DFT results

r²SCAN gives orthorhombic NaGe2N3 (space group Cmc21) a rms displacement at 298 K (Na, a) of 0.097 Å, a rms displacement at 298 K (Na, b) of 0.094 Å, a rms displacement at 298 K (Na, c) of 0.104 Å, a rms displacement at 298 K (Ge, a) of 0.057 Å, a rms displacement at 298 K (Ge, b) of 0.056 Å and a rms displacement at 298 K (Ge, c) of 0.055 Å.
r²SCAN predicts that orthorhombic LaPS (space group Pnma) has a rms displacement at 298 K (S, a) of 0.084 Å, a rms displacement at 298 K (S, b) of 0.079 Å and a rms displacement at 298 K (S, c) of 0.089 Å.
r²SCAN gives orthorhombic Ca2Ge a rms displacement at 298 K (Ca, a) of 0.121 Å, a rms displacement at 298 K (Ca, b) of 0.119 Å, a rms displacement at 298 K (Ca, c) of 0.113 Å, a rms displacement at 298 K (Ge, a) of 0.114 Å, a rms displacement at 298 K (Ge, b) of 0.103 Å and a rms displacement at 298 K (Ge, c) of 0.102 Å.
r²SCAN gives monoclinic SrPO3F (space group P21/c) a rms displacement at 298 K (Sr, a) of 0.094 Å, a rms displacement at 298 K (Sr, b) of 0.082 Å, a rms displacement at 298 K (Sr, c) of 0.091 Å, a rms displacement at 298 K (P, a) of 0.080 Å, a rms displacement at 298 K (P, b) of 0.078 Å and a rms displacement at 298 K (P, c) of 0.082 Å.
r²SCAN gives orthorhombic Y2ZnS4 (space group Pnma) a rms displacement at 298 K (S, a) of 0.099 Å, a rms displacement at 298 K (S, b) of 0.099 Å and a rms displacement at 298 K (S, c) of 0.096 Å.
r²SCAN gives orthorhombic Cs2BeF4 (space group Pnma) a rms displacement at 298 K (Cs, a) of 0.142 Å, a rms displacement at 298 K (Cs, b) of 0.140 Å, a rms displacement at 298 K (Cs, c) of 0.141 Å, a rms displacement at 298 K (Be, a) of 0.127 Å, a rms displacement at 298 K (Be, b) of 0.125 Å and a rms displacement at 298 K (Be, c) of 0.125 Å.
r²SCAN gives YTa7O19 (space group P-6c2) a rms displacement at 298 K (Y, c) of 0.094 Å, a rms displacement at 298 K (Y, perpendicular to c) of 0.074 Å, a rms displacement at 298 K (Ta, c) of 0.057 Å, a rms displacement at 298 K (Ta, perpendicular to c) of 0.066 Å, a rms displacement at 298 K (O, c) of 0.083 Å and a rms displacement at 298 K (O, perpendicular to c) of 0.083 Å.
r²SCAN gives monoclinic LiSrSbS3 (space group P21/c) a rms displacement at 298 K (Li, a) of 0.179 Å, a rms displacement at 298 K (Li, b) of 0.160 Å, a rms displacement at 298 K (Li, c) of 0.172 Å, a rms displacement at 298 K (Sr, a) of 0.111 Å, a rms displacement at 298 K (Sr, b) of 0.117 Å and a rms displacement at 298 K (Sr, c) of 0.121 Å.
r²SCAN predicts that α-Si3N4 has a rms displacement at 298 K (Si, c) of 0.049 Å, a rms displacement at 298 K (Si, perpendicular to c) of 0.050 Å, a rms displacement at 298 K (N, c) of 0.059 Å and a rms displacement at 298 K (N, perpendicular to c) of 0.060 Å.
r²SCAN gives lacroixite (NaAl(PO4)F) a rms displacement at 298 K (P, a) of 0.056 Å, a rms displacement at 298 K (P, b) of 0.053 Å, a rms displacement at 298 K (P, c) of 0.063 Å, a rms displacement at 298 K (O, a) of 0.073 Å, a rms displacement at 298 K (O, b) of 0.072 Å and a rms displacement at 298 K (O, c) of 0.084 Å.
r²SCAN+U predicts that SrMnO4 (space group P21/c) has a rms displacement at 298 K (Sr, a) of 0.103 Å, a rms displacement at 298 K (Sr, b) of 0.097 Å, a rms displacement at 298 K (Sr, c) of 0.098 Å, a rms displacement at 298 K (Mn, a) of 0.087 Å, a rms displacement at 298 K (Mn, b) of 0.088 Å and a rms displacement at 298 K (Mn, c) of 0.088 Å.
r²SCAN+rVV10 predicts that NbSe2Br2 (space group C2/m) has a rms displacement at 298 K (Br, a) of 0.108 Å, a rms displacement at 298 K (Br, b) of 0.110 Å and a rms displacement at 298 K (Br, c) of 0.114 Å.
r²SCAN gives orthorhombic CsTeF5 (space group Pnma) a rms displacement at 298 K (F, a) of 0.221 Å, a rms displacement at 298 K (F, b) of 0.204 Å and a rms displacement at 298 K (F, c) of 0.207 Å.
r²SCAN predicts that tetragonal Ba2Ag2TeSeF2 (space group P4mm) has a rms displacement at 298 K (Ag, c) of 0.147 Å, a rms displacement at 298 K (Ag, perpendicular to c) of 0.176 Å, a rms displacement at 298 K (Ba, c) of 0.116 Å, a rms displacement at 298 K (Ba, perpendicular to c) of 0.099 Å, a rms displacement at 298 K (Te, c) of 0.125 Å and a rms displacement at 298 K (Te, perpendicular to c) of 0.107 Å.
r²SCAN predicts that trigonal SrZnPdF6 (space group P312) has a rms displacement at 298 K (F, c) of 0.149 Å and a rms displacement at 298 K (F, perpendicular to c) of 0.131 Å.
r²SCAN+rVV10 predicts that orthorhombic TlAgThSe3 (space group Cmcm) has a rms displacement at 298 K (Tl, a) of 0.166 Å, a rms displacement at 298 K (Tl, b) of 0.155 Å, a rms displacement at 298 K (Tl, c) of 0.257 Å, a rms displacement at 298 K (Ag, a) of 0.134 Å, a rms displacement at 298 K (Ag, b) of 0.169 Å and a rms displacement at 298 K (Ag, c) of 0.112 Å.
r²SCAN predicts that orthorhombic BaSrSi (space group Pnma) has a rms displacement at 298 K (Ba, a) of 0.156 Å, a rms displacement at 298 K (Ba, b) of 0.121 Å, a rms displacement at 298 K (Ba, c) of 0.121 Å, a rms displacement at 298 K (Sr, a) of 0.133 Å, a rms displacement at 298 K (Sr, b) of 0.164 Å and a rms displacement at 298 K (Sr, c) of 0.144 Å.
r²SCAN+rVV10 predicts that Sb4Te3 (space group R-3m) has a rms displacement at 298 K (Sb, c) of 0.145 Å, a rms displacement at 298 K (Sb, perpendicular to c) of 0.117 Å, a rms displacement at 298 K (Te, c) of 0.117 Å and a rms displacement at 298 K (Te, perpendicular to c) of 0.113 Å.
r²SCAN predicts that CaMg2SbN (space group P4/mmm) has a rms displacement at 298 K (Ca, c) of 0.073 Å, a rms displacement at 298 K (Ca, perpendicular to c) of 0.082 Å, a rms displacement at 298 K (Mg, c) of 0.116 Å, a rms displacement at 298 K (Mg, perpendicular to c) of 0.104 Å, a rms displacement at 298 K (Sb, c) of 0.113 Å and a rms displacement at 298 K (Sb, perpendicular to c) of 0.075 Å.
r²SCAN predicts that orthorhombic AgRhGeS4 (space group Imma) has a rms displacement at 298 K (Ge, a) of 0.081 Å, a rms displacement at 298 K (Ge, b) of 0.092 Å, a rms displacement at 298 K (Ge, c) of 0.075 Å, a rms displacement at 298 K (S, a) of 0.080 Å, a rms displacement at 298 K (S, b) of 0.078 Å and a rms displacement at 298 K (S, c) of 0.077 Å.
r²SCAN+U predicts that orthorhombic TmCrO3 has a rms displacement at 298 K (Tm, a) of 0.056 Å, a rms displacement at 298 K (Tm, b) of 0.066 Å, a rms displacement at 298 K (Tm, c) of 0.063 Å, a rms displacement at 298 K (Cr, a) of 0.051 Å, a rms displacement at 298 K (Cr, b) of 0.052 Å and a rms displacement at 298 K (Cr, c) of 0.053 Å.
r²SCAN+rVV10 gives Cs5Nb2S4Br9 (space group Immm) a rms displacement at 298 K (S, a) of 0.136 Å, a rms displacement at 298 K (S, b) of 0.161 Å, a rms displacement at 298 K (S, c) of 0.147 Å, a rms displacement at 298 K (Br, a) of 0.165 Å, a rms displacement at 298 K (Br, b) of 0.146 Å and a rms displacement at 298 K (Br, c) of 0.158 Å.
r²SCAN+rVV10 predicts that Cd2Sn2As3P (space group C2) has a rms displacement at 298 K (As, a) of 0.113 Å, a rms displacement at 298 K (As, b) of 0.109 Å, a rms displacement at 298 K (As, c) of 0.108 Å, a rms displacement at 298 K (P, a) of 0.103 Å, a rms displacement at 298 K (P, b) of 0.107 Å and a rms displacement at 298 K (P, c) of 0.107 Å.
r²SCAN+rVV10 predicts that orthorhombic PdS2 (space group Pbca) has a rms displacement at 298 K (Pd, a) of 0.072 Å, a rms displacement at 298 K (Pd, b) of 0.072 Å, a rms displacement at 298 K (Pd, c) of 0.146 Å, a rms displacement at 298 K (S, a) of 0.082 Å, a rms displacement at 298 K (S, b) of 0.080 Å and a rms displacement at 298 K (S, c) of 0.134 Å.
r²SCAN+rVV10 gives trigonal RbKHg2As2 (space group P-3m1) a rms displacement at 298 K (As, c) of 0.178 Å and a rms displacement at 298 K (As, perpendicular to c) of 0.106 Å.
r²SCAN gives SrCa4O5 (space group C2/m) a rms displacement at 298 K (Sr, a) of 0.070 Å, a rms displacement at 298 K (Sr, b) of 0.069 Å, a rms displacement at 298 K (Sr, c) of 0.069 Å, a rms displacement at 298 K (Ca, a) of 0.072 Å, a rms displacement at 298 K (Ca, b) of 0.073 Å and a rms displacement at 298 K (Ca, c) of 0.073 Å.
r²SCAN predicts that CaSi2B2O8 (space group Pnma) has a rms displacement at 298 K (Ca, a) of 0.086 Å, a rms displacement at 298 K (Ca, b) of 0.082 Å, a rms displacement at 298 K (Ca, c) of 0.078 Å, a rms displacement at 298 K (Si, a) of 0.062 Å, a rms displacement at 298 K (Si, b) of 0.058 Å and a rms displacement at 298 K (Si, c) of 0.056 Å.
r²SCAN+U predicts that monoclinic perovskite LaVO3 has a rms displacement at 298 K (La, a) of 0.072 Å, a rms displacement at 298 K (La, b) of 0.079 Å, a rms displacement at 298 K (La, c) of 0.071 Å, a rms displacement at 298 K (V, a) of 0.059 Å, a rms displacement at 298 K (V, b) of 0.063 Å and a rms displacement at 298 K (V, c) of 0.057 Å.
r²SCAN predicts that trigonal SrTiTeO6 (space group P-31c) has a rms displacement at 298 K (O, c) of 0.094 Å and a rms displacement at 298 K (O, perpendicular to c) of 0.090 Å.
r²SCAN+U predicts that inverse trirutile Cr2MoO6 has a rms displacement at 298 K (Cr, c) of 0.051 Å, a rms displacement at 298 K (Cr, perpendicular to c) of 0.057 Å, a rms displacement at 298 K (Mo, c) of 0.050 Å, a rms displacement at 298 K (Mo, perpendicular to c) of 0.055 Å, a rms displacement at 298 K (O, c) of 0.063 Å and a rms displacement at 298 K (O, perpendicular to c) of 0.070 Å.
r²SCAN predicts that Ti2ZnN MAX phase has a rms displacement at 298 K (Ti, c) of 0.062 Å, a rms displacement at 298 K (Ti, perpendicular to c) of 0.057 Å, a rms displacement at 298 K (Zn, c) of 0.067 Å, a rms displacement at 298 K (Zn, perpendicular to c) of 0.121 Å, a rms displacement at 298 K (N, c) of 0.070 Å and a rms displacement at 298 K (N, perpendicular to c) of 0.059 Å.
r²SCAN predicts that Sr3Zn2P4 (space group C2/m) has a rms displacement at 298 K (Sr, a) of 0.097 Å, a rms displacement at 298 K (Sr, b) of 0.094 Å, a rms displacement at 298 K (Sr, c) of 0.099 Å, a rms displacement at 298 K (Zn, a) of 0.098 Å, a rms displacement at 298 K (Zn, b) of 0.098 Å and a rms displacement at 298 K (Zn, c) of 0.099 Å.